## Cu₅Au₄Si in Cmmm, orthorhombic
r²SCAN results
cell volume per atom: 14.0 A^3/atom

## Na₂S₃ in C2, monoclinic
r²SCAN+rVV10 results
cell volume per atom: 21.6 A^3/atom

## BaSr₂In in Immm, orthorhombic
r²SCAN results
cell volume per atom: 47.0 A^3/atom

## Fe2Pt8Ag in C2/m
r²SCAN results
cell volume per atom: 15.0 A^3/atom